Calculated properties

Calculations on Zr8C3ON3 (R-3m) with DFT-r2SCAN yield a computed energy gap of 0.00 eV.
Calculations on ZnLa2Si (Pmc2_1) with DFT-r2SCAN yield a computed energy gap of 0.00 eV.
With DFT-HSE06, we obtain for LiAgTcBr6 (P-31c) a computed energy gap of 2.11 eV.
With HSE06+D3, we obtain for BeTe (F-43m) a computed energy gap of 2.53 eV. When it is measured, the band gap is 2.8 eV (indirect).
With DFT (LDA), we obtain for GaInLu4N6 (P2/m) a computed energy gap of 0.85 eV.
With DFT-HSE06, we obtain for In2Sc2Se3Te3 (Pm) (at 4 GPa) a computed energy gap of 0.00 eV.
Calculations on Cd2AgCe (Fm-3m) with DFT-r2SCAN yield a computed energy gap of 0.00 eV.
With DFT-r2SCAN, we obtain for ZnMgS2 (Cm) a computed energy gap of 3.30 eV.
With DFT-HSE06, we obtain for Ra3GeO5 (I4/mcm) a computed energy gap of 3.79 eV.
Calculations on In4Te3 (Pnnm) with DFT-HSE06 yield a computed energy gap of 0.62 eV. Experimentally, it has a band gap of 0.48 eV (In4Se3 type, orthorhombic, direct).
Calculations on YTa2N4 (Cmcm) with DFT-HSE06 yield a computed energy gap of 0.00 eV.
Calculations on AuYO2 (R-3m) with DFT-r2SCAN yield a computed energy gap of 3.02 eV.